Computed values

- Tl2H2Se (C2/m): r2SCAN+rVV10 occupied Se 4p band center relative to the valence band maximum -2.05 eV
- La2Ir2Cu (C2/c): r2SCAN reflectance at a wavelength of 450 nm 51 %, reflectance at a wavelength of 550 nm 52 %, reflectance at a wavelength of 633 nm 53 %, reflectance at a wavelength of 650 nm 53 %
- BP(100) deposited on YInO3(10-10): r2SCAN+rVV10 minimum interfacial distance 1.36 Å, interface dipole barrier 1.97 eV
- HfMn2 (P63/mmc): r2SCAN rms thermal displacement of Hf atoms parallel to c at 298 K 0.062 Å, rms displacement of Hf perpendicular to c at 298 K 0.064 Å, rms thermal displacement of Mn atoms parallel to c at 298 K 0.073 Å, rms displacement of Mn perpendicular to c at 298 K 0.065 Å
- MoPt2 (Immm, #71), -1.5% uniaxial deformation along [100]: LDA near-Fermi-level density of states (DOS, window half-width ≈ 0.2 eV) 0.629 states/eV per atom, average electron speed at the Fermi level 5.209 10⁵ m/s, elastic strain energy 4.354 meV atom⁻¹, uniaxial tensile stress (negative in compression) -6.691 GPa
- In-doped WSi2(110)/Si(111) interface (In on Si site), 1.95×10¹⁴ atoms/cm²: HSE06 (remark: the contact is strongly strained; an idealized interface; the same calculation in r2SCAN failed its lab check) substitutional impurity energy in the bulk of the silicon, referenced to the principal interfacial site 1.10 eV, relative energy (Si site in the 3rd Si atomic layer vs. main interface site) 0.83 eV, E(Si site, 2nd atomic layer of Si) − E(main interface site) 0.00 eV, site energy when replacing silicon in the interior of WSi2, with the main interface site taken as zero 2.43 eV
- KYbO2 (P6_3/mmc, #194): r2SCAN incompressibility 92 GPa
- Sc2GaAlN4 (I-4, #82), +3% uniaxial deformation along [110]: MACE-MPA-0 (machine-learned potential) elastic strain energy 3.783 meV atom⁻¹, uniaxial tensile stress (negative in compression) 2.913 GPa
- InGa2Se4 (P-3m1): r2SCAN+rVV10 formation energy per atom -0.66 eV/atom
- Na3Sr3AsSb2 (P-62m, #189), at 6 GPa: PBEsol lowest zone-center optical phonon frequency (negative if imaginary) 99.27 cm-1
- TbAsO4 (I4_1/amd, #141), electron carriers: r2SCAN + spin-orbit coupling maximum power factor divided by relaxation time at 900 K with a Seebeck coefficient magnitude of at least 100 μV/K 14 ×10¹⁰ W/(m K² s)
- ZnGeAs2 (P-4m2), at 600 K: r2SCAN median free path ℓ of the phonons that carry heat 85 nm, v_median of heat-carrying phonons 2.6 km s⁻¹, median phonon lifetime (heat-carrying modes) 33 ps